Computed values

According to r2SCAN with HSE06 band edges, O vacancy in Li8Ta2O9 [P-1] (site 2i at 0.42 0.36 0.06) has a charge-state transition level (+2/+1) referenced to the VBM of 3.70 eV, a charge-state transition level (+2/+1) under the CBM of 1.86 eV, a charge-state transition level (+1/0) referenced to the VBM of 4.47 eV, a charge-state transition level (+1/0) under the CBM of 1.10 eV, a charge-state transition level (0/-1) referenced to the VBM of 5.37 eV and a charge-state transition level (0/-1) under the CBM of 0.20 eV.

At the r²SCAN level, CrTlTe2 [P-3m1] shows a ΔH_f of -0.45 eV/atom.

According to r2SCAN+U, CrK2CsO4 [I-42m] has a magnitude of C_Q(K) of 5.90 MHz, a highest ν_NQR(K) of 2.95 MHz, a principal EFG component V_zz at the Cr site of -8.29 ×10²¹ V/m², a quadrupole asymmetry parameter for chromium of 0.00, a magnitude of C_Q(Cr) of 30.1 MHz and a highest ν_NQR(Cr) of 15.0 MHz.

According to r²SCAN, GaNi7 [P-6m2] has an electronic density of states at the Fermi level N(E_F) of 1.33 per eV per atom.

According to r2SCAN+rVV10, a vertical Sb2Te2Se/PtSe2 heterostructure of monolayers has an interfacial binding energy (E_b) of 15.46 meV/Å^2, a vertical distance between the layers of 3.457 Å and a dipole-induced potential step at the interface of -0.124 eV.

According to r2SCAN shifted to the HSE06 gap, K2VO6P [P2_1/c] has a direct optical absorption onset E_onset at 1 μm⁻¹ of 5.13 eV, a theoretical blueshift of the absorption onset from the bandgap of 0.02 eV, a direct optical absorption onset E_onset at 10 μm⁻¹ of 5.19 eV, a direct absorption coefficient at 589 nm of 0.00 per μm and a maximum theoretical PV efficiency for a 0.5-micrometer-thick absorber (direct absorption only) of 0.0 %.

At the r²SCAN level, Sn6Ir7Y4 [Im-3m] shows a number of 4d electrons per yttrium atom in filled states of 2.1, an occupied Y 4d band center relative to the Fermi level of -3.01 eV, a number of 5d electrons per iridium atom in filled states of 8.1, an occupied Ir 5d band center relative to the Fermi level of -2.60 eV, a number of 5s electrons per tin atom in filled states of 1.3 and an occupied Sn 5s band center relative to the Fermi level of -8.22 eV.

According to r2SCAN+rVV10, Na2AmCl6 [P42/mnm] has an effective mass of electrons of 41.00 m_e.

According to r2SCAN+U, TaCrPb2O6 [Fm-3m] has an energy separation to the next valence band of the same spin of 0.07 eV.

According to r2SCAN+rVV10, Cu2CdGeTe3S [Cm] (at 300 K) has a frequency at which the normalised accumulated lattice thermal conductivity reaches 50% of 27 cm-1 and a frequency at which the normalised accumulated lattice thermal conductivity reaches 90% of 66 cm-1.

At the r2SCAN+rVV10 level, P63/mmc Ti3Al(10-10) on R3m GeTe(11-20) shows a minimum interfacial distance of 2.49 Å and an interfacial dipole shift of -1.22 eV.

According to r²SCAN, ZnCu2PtSc4 [R-3m] has a principal EFG component V_zz at the Cu site of 0.50 ×10²¹ V/m², a quadrupole asymmetry parameter for copper of 0.00, a magnitude of C_Q(Cu) of 2.66 MHz, a highest ν_NQR(Cu) of 1.33 MHz, a principal EFG component V_zz at the Zn site of -1.35 ×10²¹ V/m² and a quadrupole asymmetry parameter for zinc of 0.00.